PdAu4Sn [C2/m, No. 12] was studied in r2SCAN, where its calculated E_gap equals 0.0 eV.
Within r2SCAN, Ta2VRu3 [P63/mmc, No. 194] is found to have a calculated E_gap of 0.0 eV.
Within r2SCAN+rVV10, Sc11Rh4In9 [Cmmm, No. 65] is found to have a calculated E_gap of 0.0 eV.
Cs3La2TbS6 [C2/m, No. 12] was studied in HSE06 (remark: 4f levels left out), where its calculated E_gap equals 3.2 eV.
GaAlB2N4 [Cm] (-2.4% biaxial strain in the (100) plane) was studied in HSE06, where its calculated E_gap equals 5.2 eV.
Hf2VS2Se4 [P-3m1, No. 164] (+0.8% [0001] uniaxial strain) was studied in LDA, where its calculated E_gap equals 0.0 eV.
Within HSE06, TeSe [I4/m, No. 87] is found to have a calculated E_gap of 0.0 eV. Experiment gives Se0.5Te0.5 (alloy, P3121) an optical gap of 0.75 eV (approximate, nominal composition, optical absorption).
KTmCdBr6 [P-31c, No. 163] was studied in r2SCAN+rVV10 (remark: 4f levels left out), where its calculated E_gap equals 4.1 eV.
Within evGW0@r2SCAN, Sc8Se7S5 [C2, No. 5] is found to have a calculated E_gap of 2.2 eV.
rubidium chloride [P63/mmc, No. 194] was studied in r2SCAN+rVV10, where its calculated E_gap equals 5.5 eV. When RbCl (rocksalt, Fm-3m) is measured, the band gap is 8.2 eV (80 K, direct, Γ15(3/2)-Γ1 interband threshold, optical absorption).
Within r2SCAN, YFePd6 [P4/mmm, No. 123] is found to have a calculated E_gap of 0.0 eV.
2H-aluminum nitride (+2.25% [11-20]/[1-100] shear strain) was studied in HISS, where its calculated E_gap equals 6.8 eV. In the lab, unstrained AlN (adamantine, P63mc) shows a band gap of 6.2 eV (300 K).